Computed values

r2SCAN+rVV10 run on Hg3Se2Br2 (space group C2/m) finished: pressure derivative of the band gap = -41.0 meV/GPa, calculated band gap volume deformation potential = 1.04 eV, calculated slope of the minimum direct gap vs. ln(V/V0) = 1.36 eV, bulk modulus = 25.3 GPa
r2SCAN+rVV10 run on W2MoTe4Se2 (space group P3m1) finished: pressure derivative of the band gap = 47.3 meV/GPa, calculated band gap volume deformation potential = -1.51 eV, calculated slope of the minimum direct gap vs. ln(V/V0) = -1.51 eV, bulk modulus = 31.9 GPa
r2SCAN+rVV10 run on DyAg(C2O4)(SO4)·H2O (space group C2/m) (remark: 4f levels left out) finished: pressure derivative of the band gap = -50.7 meV/GPa, calculated band gap volume deformation potential = 3.25 eV, calculated slope of the minimum direct gap vs. ln(V/V0) = 3.50 eV, bulk modulus = 64.1 GPa
r2SCAN+U run on Ca6MnO8 (space group Fm-3m) finished: pressure derivative of the band gap = 18.0 meV/GPa, calculated band gap volume deformation potential = -2.08 eV, calculated slope of the minimum direct gap vs. ln(V/V0) = -2.08 eV, normalized volume derivative of the magnetic moment, (V/M)(dM/dV) = 0.39, bulk modulus = 116 GPa